First-principles data

distrontium diborate (space group #2) by r2SCAN => stiffness coefficient c45 -10.7 GPa, stiffness coefficient c46 11.2 GPa, stiffness coefficient c56 -4.2 GPa
Ta5B6(010) on a TaNi2(001) substrate by r²SCAN+rVV10 => minimum distance across the interface d_min 1.99 Å
ZrPd2Zn3 (space group #99) by r2SCAN => interband part of Im ε(ω) at a photon energy of 3 eV 9.1, interband part of Im ε(ω) at a photon energy of 5 eV 6.9
MgCdSn2P4 (space group I-4) by HISS => bulk modulus B0 70 GPa
ZnIn2Te3Se (space group #1), In-on-Zn antisite by r²SCAN+rVV10 with HSE06 band edges => (+/0) donor level above the valence band 1.63 eV, (+/0) donor level below the conduction band 0.02 eV
Cd5HgSe4Te2 (space group #156), uniaxially strained by +4.5% along [11-20] by PBEsol => strain energy 6.703 meV/atom, uniaxial stress σ (positive in tension) 1.619 GPa
W5RuIr4 (space group #123) by r2SCAN => unscreened intraband plasma energy 6.88 eV, smallest eigenvalue of the unscreened plasma frequency tensor 4.97 eV, lowest plasmon energy 14.49 eV, percentage of solar radiation absorbed by an opaque slab 37 %, T_vis of a 10 nm film 14 %, width of the hyperbolic region 0.00 eV
CsV2Br6 (space group P-31m) by r²SCAN+rVV10 => elongation of the equilibrium crystal shape 1, flatness of the Wulff construction 1.24, weighted surface energy γ̄ (Wulff shape) 0.22 J/m2, formation energy of a 5 nm nanoparticle -1.335 eV per atom, ECS sphericity 0.911
Mg14ZnMnO16 (space group #123) by r²SCAN+U => Zn 3d PDOS per atom integrated over occupied states 9.9, zinc 3d band centre (filled states only, valence band top at zero) -5.99 eV, Mn 3d PDOS per atom integrated over occupied states 5.2, manganese 3d band centre (filled states only, valence band top at zero) -2.56 eV, O 2p PDOS per atom integrated over occupied states 5.5, oxygen 2p band centre (filled states only, valence band top at zero) -3.93 eV
niobium(IV) sulfide (space group #187) by HSE06 => max abs(m) in Nb atomic spheres 0.54 Bohr magnetons
Ba2SiPo2S2 (space group #11) by r²SCAN+rVV10 => enthalpy of formation -1.50 eV per atom
RbNb2PSe10 (space group #7) by r²SCAN+rVV10 => calculated smallest valence-to-conduction band separation at the same k-point 1.15 eV